Computed values

| Formula | Space group | Theory | Volume of the unit cell [Å³] | Number of atoms in the cell |
|---|---|---|---|---|
| Ir3PtNi2 | P3m1 | PET-OMat-S (machine-learned potential) | 82.42 | 6 |